1. Rb₂PaF₇ (C2/c, monoclinic): r²SCAN molar heat capacity at constant volume at 50 K 71 J/(mol K), molar heat capacity at constant volume at 100 K 133 J/(mol K), molar heat capacity at constant volume at 200 K 198 J/(mol K), molar heat capacity at constant volume at 298 K 222 J/(mol K), molar heat capacity at constant volume at 600 K 242 J/(mol K), molar heat capacity at constant volume at 1000 K 247 J/(mol K)
2. Mn₅Pt (Pmmm, orthorhombic), using the Mn₅Co cell parameters: PBEsol+DMFT electronic specific heat coefficient 20.046 mJ/(mol K²)
3. MoPt2-type VPt₂: r²SCAN vibrational contribution to the entropy at 50 K 9.9 J/(mol K), vibrational contribution to the entropy at 100 K 35.1 J/(mol K), vibrational contribution to the entropy at 200 K 76.5 J/(mol K), vibrational contribution to the entropy at 298 K 104.4 J/(mol K), vibrational contribution to the entropy at 600 K 155.1 J/(mol K), vibrational contribution to the entropy at 1000 K 193.2 J/(mol K)
4. AgTe₃ (I4/mmm, tetragonal): r2SCAN+rVV10 formation energy relative to the convex hull 38 meV per atom, cohesive energy per atom 2.66 eV atom⁻¹, N(E_F) 0.41 per eV per atom, Sommerfeld parameter γ from the bare DOS at E_F 3.88 mJ/(mol K²), D_calc 7.21 g/cm³, formation energy per atom including spin-orbit coupling 0.011 eV atom⁻¹
5. Nb2C (Pnnm): PBEsol+DMFT electronic specific heat coefficient 3.456 mJ/(mol K²); vs observed: Nb2C (orthorhombic): Sommerfeld coefficient 0.84 mJ/(mol K²) (low-temperature specific heat)
6. V₂ZrS₄Te₂ (P-3m1, trigonal): PBEsol+DMFT electronic specific heat coefficient 76.023 mJ/(mol K²)
7. La₃BC₂F₂ (Pnma, orthorhombic): r²SCAN formation energy relative to the convex hull 0.0 meV per atom, cohesive energy per atom 6.21 eV atom⁻¹, N(E_F) 0.20 per eV per atom, Sommerfeld parameter γ from the bare DOS at E_F 3.76 mJ/(mol K²), D_calc 5.75 g/cm³
8. Ni₃Cr₂O₈ (C222₁, orthorhombic): r2SCAN+U molar heat capacity at constant volume at 50 K 23 J/(mol K), molar heat capacity at constant volume at 100 K 88 J/(mol K), molar heat capacity at constant volume at 200 K 190 J/(mol K), molar heat capacity at constant volume at 298 K 242 J/(mol K), molar heat capacity at constant volume at 600 K 298 J/(mol K), molar heat capacity at constant volume at 1000 K 315 J/(mol K)